Computed values

When Ir3Fe in No. 123 is calculated with r²SCAN, the ⟨V_Bader⟩(Fe) is 9.5 Å³ and the ⟨V_Bader⟩(Ir) is 15.1 Å³.
When Pt5Fe3 in No. 65 is calculated with r²SCAN, the ⟨V_Bader⟩(Fe) is 9.9 Å³ and the ⟨V_Bader⟩(Pt) is 17.0 Å³.
When TiPuBaO6 in No. 163 is calculated with r²SCAN+U, the ⟨V_Bader⟩(Ba) is 26.0 Å³, the ⟨V_Bader⟩(Pu) is 14.2 Å³, the ⟨V_Bader⟩(Ti) is 7.0 Å³ and the ⟨V_Bader⟩(O) is 16.2 Å³.
When C11H9N5S in P-1 is calculated with r²SCAN+rVV10, the ⟨V_Bader⟩(C) is 9.6 Å³, the ⟨V_Bader⟩(H) is 6.2 Å³, the ⟨V_Bader⟩(N) is 15.1 Å³ and the ⟨V_Bader⟩(S) is 32.1 Å³.
We ran r²SCAN on GaNbTi2 in No. 63 and found that its ⟨V_Bader⟩(Ti) is 12.0 Å³, its ⟨V_Bader⟩(Nb) is 20.5 Å³ and its ⟨V_Bader⟩(Ga) is 21.0 Å³.
We ran r²SCAN on Nb2YB6 in No. 191 and found that its ⟨V_Bader⟩(Y) is 11.6 Å³, its ⟨V_Bader⟩(Nb) is 12.4 Å³ and its ⟨V_Bader⟩(B) is 8.9 Å³.
When BaY2Mo4O16 in C2/c is calculated with r²SCAN, the ⟨V_Bader⟩(Ba) is 24.7 Å³, the ⟨V_Bader⟩(Y) is 12.1 Å³, the ⟨V_Bader⟩(Mo) is 9.7 Å³ and the ⟨V_Bader⟩(O) is 14.4 Å³.
We ran r²SCAN on Mo4Nb2Ge3C3 in No. 15 and found that its ⟨V_Bader⟩(Nb) is 12.6 Å³, its ⟨V_Bader⟩(Mo) is 13.3 Å³, its ⟨V_Bader⟩(Ge) is 18.1 Å³ and its ⟨V_Bader⟩(C) is 10.1 Å³.
When Sn2Mg2Y in No. 123 is calculated with r²SCAN, the ⟨V_Bader⟩(Y) is 19.5 Å³, the ⟨V_Bader⟩(Mg) is 9.0 Å³ and the ⟨V_Bader⟩(Sn) is 44.3 Å³.
When orthorhombic Cu8SiS6 is calculated with r²SCAN, the ⟨V_Bader⟩(Cu) is 12.7 Å³, the ⟨V_Bader⟩(Si) is 5.3 Å³ and the ⟨V_Bader⟩(S) is 20.7 Å³.
We ran r²SCAN+rVV10 on C28H18Eu2N4O16S2 in No. 2 and found that its ⟨V_Bader⟩(N) is 13.4 Å³, its ⟨V_Bader⟩(H) is 4.8 Å³, its ⟨V_Bader⟩(Eu) is 14.7 Å³, its ⟨V_Bader⟩(C) is 8.9 Å³, its ⟨V_Bader⟩(O) is 16.1 Å³ and its ⟨V_Bader⟩(S) is 5.1 Å³.
We ran r²SCAN on TaCu3S4 in No. 31 and found that its ⟨V_Bader⟩(Cu) is 13.5 Å³, its ⟨V_Bader⟩(Ta) is 14.8 Å³ and its ⟨V_Bader⟩(S) is 23.7 Å³.